First-principles data

Within PBEsol+DMFT at 600 K, paramagnetic, Mg2Ru2O7 [I4_122, tetragonal] is found to have an effective mass enhancement from dynamical mean-field theory of 1.82, a DMFT Sommerfeld coefficient Cel/T per formula unit of 31.4 mJ/(mol K²), a largest single-axis instantaneous local moment from dynamical mean-field theory of 1.89 μ_B, a largest PM-state long-lived site magnetic moment along one axis calculated with DMFT of 0.85 μ_B and an Eg (DMFT, paramagnetic) of 0.0 eV.